First-principles data

Cu2Ag2Zn3 in C2/m was studied in DFT (r2SCAN), where its K_0 equals 118 GPa. Ba4InPu3O12 in P-1 was studied in r2SCAN+U, where its net μ_spin (SOC) equals 2.83 μB per formula unit. Within r2SCAN+rVV10 with HSE06 band edges, a tetragonal FeGa3(111)/hexagonal BN(0001) junction is found to have a ΔE_v (FeGa3 relative to BN) of 2.29 eV and a ΔE_c (FeGa3 relative to BN) of -2.30 eV. ordered ScHf0.25Zr0.75 in C2/m was studied in DFT (r2SCAN), where its μ_0M equals 0.069 T and its electron spin polarisation at ε_F equals 5 %. Within HSE06+SOC, ordered Cd0.5Zn0.5SnSb2 in I-4 is found to have an average electron effective mass of 0.02 m₀. A fluorine-for-oxygen substitution (F(O)) in C9H8O4S in P-1 (Wyckoff position 2i (0.24, 0.61, 0.89)) was studied in r2SCAN+rVV10 with HSE06 band edges, where its transition level ε(+/-) measured from the VBM equals 1.56 eV and its transition level ε(+/-) measured down from the CBM equals 1.77 eV. Na2TiTeO6 in R3 (-0.8% biaxial strain in the (0001) plane) was studied in MACE-MPA-0 (machine-learned potential), where its lowest zone-center optical phonon frequency (negative if imaginary) equals 140.5 cm-1. Within r2SCAN+rVV10, Fr2SnBi2 in Ibam is found to have a mean Bader atomic volume of francium of 50.9 Å3, a mean Bader atomic volume of tin of 29.3 Å3 and a mean Bader atomic volume of bismuth of 58.9 Å3. the In0.125Ga0.875As0.1875Sb0.8125/GaSb heterojunction, strained to GaSb (001) was studied in HSE06+SOC, where its ΔE_c (GaSb relative to In0.125Ga0.875As0.1875Sb0.8125) equals 0.283 eV, its ΔE_v (In0.125Ga0.875As0.1875Sb0.8125 relative to GaSb) equals -0.0481 eV, its theoretical bandgap of In0.125Ga0.875As0.1875Sb0.8125 equals 0.355 eV and its theoretical bandgap of GaSb equals 0.589 eV. YSc2PuO8 in Cmmm was studied in DFT (r2SCAN), where its energy above the convex hull equals 117 meV/atom, its cohesive energy (E_coh) equals 6.43 eV atom⁻¹, its density equals 5.76 g/cm³ and its formation energy with SOC equals -3.306 eV atom⁻¹. Mg2NiTa2O8 in C2/c was studied in r2SCAN+U, where its phonon cut-off frequency ν_max equals 867 cm-1, its phonon band centre equals 385 cm-1, its Debye characteristic temperature from the first moment of the phonon spectrum equals 739 K, its largest phonon band gap equals 0 cm-1, its zero-point vibrational energy (ZPVE) equals 71.7 meV/atom and its heat capacity per unit mass at constant volume and 298 K equals 0.402 J/g·K. Within DFT (r2SCAN), Th3Ge2 in P4/mbm is found to have an elastic shear modulus of 47 GPa and an E of 120 GPa.